Formula	Space group	System	Theory	Remark	Result
cubic BaO(100) on hexagonal Si3N4(10-10)	-	-	r2SCAN+rVV10	-	interface separation energy 2.57 J m⁻²; shortest distance across the interface 1.64 Å
C24H24O18Yb2	No. 2	-	HSE06	-	calculated band-gap energy 3.79 eV
calcium cadmium copper oxide (CaCdCu4O6)	No. 25	-	r2SCAN	-	calculated density 5.806 g/cm³; mean nearest-neighbour distance 1.932 Å; lattice parameter a 4.040 Å; b 10.01 Å; lattice parameter c 3.554 Å; average distance from Ca to its 6 nearest neighbors 2.382 Å
amorphous Ni0.53Si0.4B0.07	-	-	r2SCAN	a learned potential made the glass	mass density (ρ) 6.352 g/cm³; mean coordination number (MCN) 10.833; mean bond distance 2.446 Å; formation energy relative to the pure elements -0.292 eV atom⁻¹
magnesium bismuth oxide (Mg4Bi2O)	No. 139	-	mBEEF	-	formation enthalpy -0.92 eV atom⁻¹
MnPdCu2 intermetallic	No. 123	-	r2SCAN+SOC	-	anisotropy energy E_ani 0.054 meV per magnetic atom; μ₀H_a 0.40 T; magnetic hardness parameter κ 0.44; upper limit of the energy product 202 kJ/m³; magnetic polarization J (spin only) 1.04 T
LaPdGa4 intermetallic	No. 63	-	r2SCAN	-	worst-axis ρ0λ 24.9 ×10⁻¹⁶ Ω m²
SbP2O6	No. 63	-	r2SCAN	-	mean Bader atomic volume of antimony 20.0 Å3; mean Bader atomic volume of phosphorus 2.9 Å3; mean Bader atomic volume of oxygen 15.9 Å3
Sr2IrGa7 intermetallic	No. 115	-	r2SCAN	-	total DOS at the Fermi energy calculated with SOC 0.44 per eV per atom
potassium calcium actinium telluride (KCa2AcTe4)	No. 10	-	r2SCAN+SOC	-	spin-splitting energy ΔE (VB) 0.00 meV; linear spin-splitting coefficient for holes 0.00 eV Å; spin-orbit-induced spin splitting in the conduction band 0.00 meV; conduction-band spin-splitting coefficient α 0.00 eV Å
Mo7Tc intermetallic	No. 123	-	linear response in PBEsol	-	λ 0.83
tantalum niobium nitride (Ta2NbN3)	No. 46	-	PET-OMat-S (machine-learned potential)	-	cell volume per atom 11.6 A^3/atom
film of orthorhombic Na2S5(110) on tetragonal AlGaAs2(100) [zincblende (110)], coincidence cell 2	-	-	r2SCAN+rVV10 with HSE06 band edges	-	valence band offset of the film with respect to the substrate -1.07 eV; conduction band offset of the film with respect to the substrate -0.0412 eV
silver ruthenium sulfide (Ag3RuS8)	No. 14	-	optB86b-vdW	-	calculated density 5.15 g/cm³; ΔE vs. competing phases 22 meV/atom; DOS at the Fermi level 0.36 per eV per atom
rubidium magnesium titanium fluoride (RbMgTiF6)	No. 74	-	r2SCAN+U	-	energy above hull (E_hull) 13 meV/atom; calculated density 3.26 g/cm³
CuMgP2O7	No. 14	-	r2SCAN	-	formation enthalpy -2.30 eV atom⁻¹
wurtzite InP	P63mc	-	r2SCAN+SOC	-	intrinsic thermopower at 600 K with a scattering rate proportional to the density of states -945 μV K⁻¹; intrinsic thermopower at 900 K with a scattering rate proportional to the density of states -622 μV K⁻¹
amorphous O-Hf-Si (16.7 at.% Hf and 16.7 at.% Si, balance O)	-	Ge substituting for Si (GeSi), averaged over sites, Fermi energy at the valence band maximum, relative to elemental Ge and Si	r2SCAN	the same calculation in HSE06 failed its lab check; a learned potential made the glass	formation energy in charge state +1 3.80 eV; formation energy in charge state 0 3.87 eV; formation energy in charge state -1 7.99 eV; formation energy in charge state -2 10.53 eV
SrFe2AsP	No. 107	-	r2SCAN	-	Sr 4d partial density of states at the Fermi level per eV per Sr atom 0.076; Fe 3d partial density of states at the Fermi level per eV per Fe atom 0.14; As 4s partial density of states at the Fermi level per eV per As atom 0.006; As 4p partial density of states at the Fermi level per eV per As atom 0.042; P 3p partial density of states at the Fermi level per eV per P atom 0.042
Hf2MoCo3 intermetallic	No. 194	-	r2SCAN	-	DOS at the Fermi level 0.58 per eV per atom
magnesium cadmium telluride (MgCd3Te4)	No. 121	holes	r2SCAN+SOC	-	Seebeck coefficient at 600 K and a carrier concentration of 1e+18 cm⁻³ 587 μV K⁻¹; Seebeck coefficient at 600 K and a carrier concentration of 1e+19 cm⁻³ 390 μV K⁻¹; Seebeck coefficient at 600 K and a carrier concentration of 1e+20 cm⁻³ 202 μV K⁻¹; Seebeck coefficient at 600 K and a carrier concentration of 1e+21 cm⁻³ 73 μV K⁻¹
W2CuPd3	Pmm2	-	HISS	-	near-Fermi-level density of states (DOS, window half-width ≈ 0.2 eV) 0.361 states/eV per atom
lanthanum nickel silicide (LaNiSi)	No. 109	-	rev-vdW-DF2	-	near-Fermi-level density of states (DOS, window half-width ≈ 0.2 eV) 0.760 states/eV per atom
potassium neptunium fluoride (K3NpF6)	No. 14	-	r2SCAN+U	-	magnitude of the Np spin magnetic moment with spin-orbit coupling 3.31 μ_B; net μ_spin (SOC) 3.89 μB per formula unit